DFT results

Task: estimate the r²SCAN result for the 193Ir Mössbauer spectrum of La6RuRhIr2 [R3].
Answer: mean IS (vs. metallic Ir) 3.28 mm/s

Q: What does r²SCAN give for the Mössbauer signal from 193Ir nuclei in GaIrTh [P-62m, hexagonal]?
A: The mean IS (vs. metallic Ir) is 1.56 mm/s.

Q: What does r²SCAN give for the 193Ir Mössbauer spectrum of Co2Rh2Ir3 [C2/m]?
A: The mean IS (vs. metallic Ir) is 0.68 mm/s.

Q: What does r²SCAN give for the Mössbauer signal from 193Ir nuclei in Ga4Ir3NiSr2 [P-4m2, tetragonal]?
A: The mean IS (vs. metallic Ir) is 0.86 mm/s.

Q: What does r²SCAN give for the 193Ir Mössbauer spectrum of Sc6Ir2Ga [Immm]?
A: The mean IS (vs. metallic Ir) is 2.54 mm/s.

Q: What does r²SCAN give for the Mössbauer signal from 193Ir nuclei in AuIr4La8 [R-3m, rhombohedral]?
A: The mean IS (vs. metallic Ir) is 3.71 mm/s.

Q: What does r²SCAN give for the Mössbauer signal from 193Ir nuclei in Ir6MnRu5 [Cmmm, orthorhombic]?
A: The mean IS (vs. metallic Ir) is 0.76 mm/s.